DFT results

According to r²SCAN+rVV10, Cu2 Mn4 Te8 W1 (#111) has a density of 6.06 g/cm³, an energy above competing phases of 37 meV/atom and a cohesive energy of 3.68 eV/atom. At the r²SCAN+rVV10 level, Mn2 Pt1 S6 (#12) shows a rms displacement along one axis at 0 K (Mn) of 0.042 Å, a rms displacement along one axis at 0 K (Pt) of 0.029 Å and a rms displacement along one axis at 0 K (S) of 0.048 Å. According to r²SCAN, Ba2Zn4SnGe3 (P-4m2) has an elastic constant (C11) of 94.2 GPa, an elastic constant (C12) of 41.9 GPa, an elastic constant (C13) of 37.5 GPa, an elastic constant (C33) of 104 GPa, an elastic constant (C44) of 40.3 GPa and an elastic constant (C66) of 40.1 GPa. At the r²SCAN level, CuSbSe (P213) shows a permittivity at 633 nm (ε1) of -0.41 and a permittivity at 633 nm (ε2) of 17. At the r²SCAN with HSE06 band edges level, the V<sub>Ti</sub> defect in Ba1 O12 Sr3 Ti4 (#107) (remark: further charges may be stable; By its imaginary polar vibration the perfect crystal would distort at 0 K, and these numbers are for the undistorted form) shows an emission width at 300 K (electron capture at charge +1) of 0.79 eV. At the RS-DDH level, Ga1 N2 Sc1 (#129) (in the ScInN<sub>2</sub> lattice) (remark: doubtful: a control may not isolate what it is meant to, or may not be quite as described) shows a calculated band gap of 1.69 eV. According to r²SCAN, cadmium sulfite-II has a r2SCAN gap without the coupling of 3.95 eV. At the r²SCAN level, Al1 Fe2 La2 (#127) shows a nearest neighbours (Fe–Fe) of 2.35 Å, a nearest neighbours (Fe–Al) of 2.84 Å and a nearest neighbours (La–Fe) of 2.98 Å. According to r²SCAN, Nb1 O4 Sb1 (#52) has an energy above hull of 0.0 meV/atom, a cohesive energy of 5.69 eV/atom, a density of 5.58 g/cm³ and a formation energy with spin-orbit coupling of -2.294 eV/atom. In experiments on Nb1 O4 Sb1 (stibiocolumbite, Pna21), the density is 5.68 g/cm³. According to r²SCAN with HSE06 band edges, Ir in contact with ZnO(10-10) (remark: this method failed its lab check) has an electron barrier of 0.44 eV and a hole barrier of 2.06 eV. In experiments on Ir on ZnO, the Schottky barrier for electrons is 0.64 eV ((000-1) face, low-defect crystal, remote oxygen plasma, air-exposed, ideality factor 1.36, I-V). At the PET-OMat-S (machine-learned potential) level, As2 Ba4 Cs3 Rb1 Sb2 (#107) shows a highest zone-centre vibration of the computed cell of 116.4 cm⁻¹. According to r²SCAN, F1 O7 Ta3 (#65) has a bulk over shear modulus of 1.99, a longitudinal sound speed of 7.11 km/s, a transverse sound speed of 3.90 km/s, a mean sound speed of 4.35 km/s, a Debye temperature of 564 K and a minimum lattice thermal conductivity of 1.6 W/(m K).